SrOs3RhB4 in P-1, no. 2 by r2SCAN => unit-cell volume 231.1 Å³, number of formula units Z 2
Ge7C in P-43m, no. 215 by PBE => cell volume V 166.4 Å³, number of atoms in the cell 8, volume per atom 20.80 Å³
Ta2V3C2N3 in P3m1 by PBEsol => unit cell volume (Z = 1) 95.81 Å³
CsKHgSe2 in I-4m2, no. 119 by MS1 => cell volume V (Z = 2) 359.5 Å³
Cd2ZnO3 in Imm2, no. 44 by r2SCAN => cell volume V (12 atoms) 175.7 Å³
skutterudite EuOs4Sb12 by r²SCANh => conventional cell volume (34 atoms) 812.6 Å³
KSbTeO6 in Imma, no. 74 by r2SCAN => unit cell volume 523.1 Å³, number of formula units Z 4
fluorite-type SnO2 by optB88-vdW+U => volume of the conventional unit cell (Z = 4) 135.3 Å³
Mn3AgAs in P-4m2, no. 115 by HSE06 (remark: doubtful: it relaxed to a cell whose proportions differ from the given one's by over 8%) => unit cell volume 113.4 Å³, number of formula units Z 1
LuBO3 in P63/m by r2SCAN => conventional cell volume 305.1 Å³, number of atoms in the cell 30
GaAl2B2P4N in Imm2, no. 44 by PET-MAD-S 1.6 (machine-learned potential) => unit cell volume (Z = 2) 293.6 Å³
DyOsB2 in Pnma, no. 62 by r2SCAN => unit-cell volume (16 atoms) 197.9 Å³, volume per atom 12.37 Å³
Ca2Au3Si in Pmm2, no. 25 by PBEsol => unit cell volume (6 atoms) 126.6 Å³
Li2SrTiO4 in I-42m, no. 121 by r2SCAN => unit cell volume 192.2 Å³, number of atoms in the cell 16, volume per atom 12.01 Å³
Co3O4 in Fd-3m, no. 227 by PBEsol => cell volume V (56 atoms) 508.4 Å³
YPt2Cu2 in I4/mmm by r2SCAN => conventional cell volume 172.0 Å³, number of formula units Z 2
InAlW2O8 in P-3m1, no. 164 by r2SCAN => cell volume 196.2 Å³, number of formula units Z 1
La3Ag2Ga9 in Immm, no. 71 by r2SCAN => volume of the unit cell 576.5 Å³, number of atoms in the cell 28, volume per atom 20.59 Å³
FeNi2O4 in Fd-3m by PET-OMat-S (machine-learned potential) => volume of the conventional unit cell (56 atoms) 585.3 Å³
ScGa(BO3)2 in R-3, no. 148 by r2SCAN => unit-cell volume (hexagonal axes) 278.7 Å³, number of atoms in the cell 30
BeSnN2 in Pna21, no. 33 by r2SCAN => cell volume V (16 atoms) 175.0 Å³
Pt5RhSe12 in C2/m, no. 12 by r²SCAN+rVV10 => volume of the conventional unit cell 763.2 Å³, number of formula units Z 2, volume per atom 21.20 Å³
Na3As in P63/mmc, no. 194 by HSEsol => volume of the conventional unit cell 194.8 Å³, number of formula units Z 2
Rb3TlIn2O6 in C2/m, no. 12 by r2SCAN => volume of the conventional unit cell (Z = 2) 382.3 Å³, volume per atom 15.93 Å³
MgGe2Bi2 in P1 by r²SCAN+rVV10 => cell volume V (80 atoms) 2231 Å³
Sr3Nb2CS4 in C2/c, no. 15 by r2SCAN => cell volume V (160 atoms) 3685 Å³
LaCoGe3 in I4mm, no. 107 by MS-B86bl => cell volume 183.4 Å³, number of atoms in the cell 10, volume per atom 18.34 Å³
CdSnO3 in R32, no. 155 by LDA => volume of the unit cell (hexagonal axes) 379.3 Å³, number of atoms in the cell 30
InGa3N4 in P3m1 by PET-MAD-S 1.6 (machine-learned potential) => unit-cell volume 99.11 Å³, number of formula units Z 1
SrRh2S6 in P-31m, no. 162 by PBEsol => volume of the unit cell 173.7 Å³, number of atoms in the cell 9, volume per atom 19.30 Å³
rock-salt VN in Fm-3m by PBE => cell volume (Z = 4) 69.76 Å³
Pb2Zn3STe4 in R3m, no. 160 by PBEsol => volume of the unit cell (hexagonal axes, 30 atoms) 945.1 Å³